DFT results

- orthorhombic B3 Be2 O7 Rb1 (space group Pmn21, orthorhombic): r2SCAN meta-GGA powder d 0.29 pm/V, largest d with pump and harmonic polarised alike 0.61 pm/V, Miller ratio 0.102 pm/V
- monoclinic F2 S2 Tl2 U1 (space group C2/m, monoclinic): r2SCAN+rVV10 electron mass (along b) 0.47 m_e, electron mass (at 13° from a) 0.52 m_e, electron mass (at 13° from the normal to the ab plane) 2.8 m_e
- hexagonal Se2 W1 (space group P63/mmc, hexagonal): HSE06+D3 computed band gap 1.2 eV; vs experiment: band gap = 1.2 eV (indirect)
- trigonal O6 Os1 Ru1 Sr1 (space group P312, trigonal), at 600 K: r2SCAN meta-GGA cubic forces at classical thermal displacements percent of harmonic 24, four phonon percent of heat carrying phonons scattering 9, tunnelling percent of conductivity 12
- trigonal Al2 O7 Sb2 Tl2 (space group P-3m1, trigonal): r2SCAN meta-GGA hydrostatic bulk modulus 41.9 GPa
- orthorhombic B4 P3 Sb1 (space group Amm2, orthorhombic), -0.75% uniaxial strain along [100]: GGA-PBEsol computed band gap 0.2 eV
- rhombohedral Ag1 F6 Re1 (space group R-3, rhombohedral), substitutional Fe impurity at the Re site, 1 in 4: GGA-PBEsol substitution energy 0.7 eV
- orthorhombic Ga1 Gd4 S9 Sb1 (space group Aea2, orthorhombic): r2SCAN meta-GGA mean Bader basin volume (Gd) 16.6 Å³, mean Bader basin volume (Ga) 12.1 Å³, mean Bader basin volume (Sb) 22.0 Å³, mean Bader basin volume (S) 26.4 Å³
- triclinic Br2 Cu1 F12 Nb2 (space group P-1, triclinic): rev-vdW-DF2 computed excess of a free layer's least direct gap over its band gap 0.08 eV, depth of a free layer's highest filled level below the vacuum's 8.23 eV, step in the vacuum level across a free layer 0.00 eV, computed excess of a free layer's band gap over the crystal's 0.05 eV, net moment of a free layer 0 μB per nm²
- trigonal Ag5 O6 Pb2 (space group P-31m, trigonal), substitutional Fe impurity at the Ag site (3-fold site), 1 in 10: r2SCAN meta-GGA density of states within about 0.4 eV of the Fermi level 0.084 states/eV per atom, spin polarisation near the Fermi level -13.48 %, net spin moment of the cell 4.043 μB, largest spin moment on one atom 3.389 μB
- monoclinic CdCN3H6I3 (space group Cc, monoclinic): r2SCAN+rVV10 elastic constant (C11) 16.0 GPa, elastic constant (C12) 8.7 GPa, elastic constant (C13) 5.8 GPa, elastic constant (C22) 23.8 GPa, elastic constant (C23) 9.7 GPa, elastic constant (C33) 21.5 GPa
- Ti4ZnGaN2 (space group P-6m2), 1 + 1 superlattice: SOGGA density of states within about 0.4 eV of the Fermi level 0.444 states/eV per atom